DFT results

rhombohedral gallium oxide (01-12) on a MgPdF6 (01-12) substrate by r2SCAN+rVV10 with HSE06 band edges → valence-band offset (film minus the substrate) 1.03 eV, conduction-band offset (film minus the substrate) 1.43 eV
P213 RuSi(110) on F-43m Li2AgSb(110) by r2SCAN+rVV10 with HSE06 band edges → valence-band offset (film minus the substrate) -0.33 eV, conduction-band offset (film minus the substrate) -0.30 eV
F-43m InSb(110) on P-4m2 InGaP2(112) [zincblende (110)] by r2SCAN+rVV10 with HSE06 band edges → valence-band offset (film minus the substrate) 0.698 eV, conduction-band offset (film minus the substrate) -0.994 eV
bismuth oxyfluoride (001) on a boron arsenide (110) substrate by r2SCAN+rVV10 with HSE06 band edges → valence-band offset (film minus the substrate) -3.52 eV, conduction-band offset (film minus the substrate) -1.07 eV
I41/amd TiO2(112) on P63mc ZnO(11-20) by r2SCAN+rVV10 with HSE06 band edges → valence-band offset (film minus the substrate) -0.35 eV, conduction-band offset (film minus the substrate) 0.72 eV; vs experiment: the interface of TiO2 with ZnO: valence band offset = 0.06 eV (ZnO's edge is the higher, nanostructure, ZnO nanosheets on rutile TiO2 nanowires, XPS), conduction band offset = 0.1 eV (ZnO's edge is the higher, nanostructure, ZnO nanosheets on rutile TiO2 nanowires, XPS and optical gaps)
magnesium germanium arsenide (100) on a cadmium tin phosphide (100) substrate, coincidence cell 2 by r2SCAN+rVV10 with HSE06 band edges (remark: not checked against measurements) → valence-band offset (film minus the substrate) 0.04 eV, conduction-band offset (film minus the substrate) 0.35 eV
boron arsenide (111)B on a germanium (111) substrate by r2SCAN+rVV10 with HSE06 band edges → valence-band offset (film minus the substrate) -0.50 eV, conduction-band offset (film minus the substrate) 0.58 eV
Pnma GeSe(001) on Fd-3m MgSc2S4(110) by r2SCAN+rVV10 with HSE06 band edges → valence-band offset (film minus the substrate) 1.81 eV, conduction-band offset (film minus the substrate) 0.534 eV
AgCu2PS4 (010) on a strontium titanate (100) substrate by r2SCAN+rVV10 with HSE06 band edges → valence-band offset (film minus the substrate) 0.137 eV, conduction-band offset (film minus the substrate) -0.705 eV
orthorhombic barium titanate (010) on an AlInP2 (112) [zincblende (110)] substrate, coincidence cell 2 by r2SCAN+rVV10 with HSE06 band edges → valence-band offset (film minus the substrate) -3.34 eV, conduction-band offset (film minus the substrate) -2.01 eV
F-43m BN(110) on I-42d SiO2(001), fit 3 by r2SCAN+rVV10 with HSE06 band edges → valence-band offset (film minus the substrate) 2.33 eV, conduction-band offset (film minus the substrate) 0.298 eV
calcium carbonate (21-34) on a silicon carbide (110) [F-43m] substrate by r2SCAN+rVV10 with HSE06 band edges → valence-band offset (film minus the substrate) -2.49 eV, conduction-band offset (film minus the substrate) 2.42 eV
lithium chloride (100) on a ScAlN2 (010) [wurtzite (10-10)] substrate by r2SCAN+rVV10 with HSE06 band edges → valence-band offset (film minus the substrate) -3.02 eV, conduction-band offset (film minus the substrate) 0.66 eV
magnesium silicon arsenide (110) on a copper gallium diselenide (110) substrate by r2SCAN+rVV10 with dielectric-dependent hybrid r2SCAN band edges (remark: this method missed its lab check) → valence-band offset (film minus the substrate) -0.34 eV, conduction-band offset (film minus the substrate) 0.31 eV
I41/a SrMoO4(101) on Pnma TcP3(100) by r2SCAN+rVV10 with HSE06 band edges → valence-band offset (film minus the substrate) -1.42 eV, conduction-band offset (film minus the substrate) 2.81 eV
trigonal silicon nitride (10-10) on a CuBSe2 (101) substrate by r2SCAN+rVV10 with HSE06 band edges → valence-band offset (film minus the substrate) -0.86 eV, conduction-band offset (film minus the substrate) 2.94 eV
P-3m1 BaMg2Bi2(0001) on P3221 SiO2(10-11), fit 3 by r2SCAN+rVV10 with HSE06 band edges → valence-band offset (film minus the substrate) 4.70 eV, conduction-band offset (film minus the substrate) -2.60 eV
indium arsenide (100) on a cubic copper(I) iodide (100) substrate, coincidence cell 2 by r2SCAN+rVV10 with dielectric-dependent hybrid r2SCAN band edges (remark: not checked against measurements) → valence-band offset (film minus the substrate) -0.06 eV, conduction-band offset (film minus the substrate) -2.71 eV
zinc aluminate (100) on a Ba2ZnN2 (001) substrate by r2SCAN+rVV10 with HSE06 band edges → valence-band offset (film minus the substrate) -4.91 eV, conduction-band offset (film minus the substrate) -0.05 eV
Ba3W2O9 (01-12) on a titanium dioxide (101) [I41/amd] substrate by r2SCAN+rVV10 with HSE06 band edges → valence-band offset (film minus the substrate) 0.37 eV, conduction-band offset (film minus the substrate) 1.70 eV
trigonal lanthanum oxide (0001) on a La2Pd2O5 (100) substrate by r2SCAN+rVV10 with HSE06 band edges → valence-band offset (film minus the substrate) -0.26 eV, conduction-band offset (film minus the substrate) 2.16 eV
strontium hydride chloride (001) on a lanthanum fluorosulfide (001) substrate, coincidence cell 2 by r2SCAN+rVV10 with HSE06 band edges → valence-band offset (film minus the substrate) -0.148 eV, conduction-band offset (film minus the substrate) 2.54 eV
cesium hydride (111) on a bismuth oxyselenide (101) substrate by r2SCAN+rVV10 with HSE06 band edges → valence-band offset (film minus the substrate) -0.572 eV, conduction-band offset (film minus the substrate) 1.70 eV
Fm-3m SrSe(100) on I-42d CuGaS2(110) by r2SCAN+rVV10 with HSE06 band edges → valence-band offset (film minus the substrate) -0.488 eV, conduction-band offset (film minus the substrate) 0.268 eV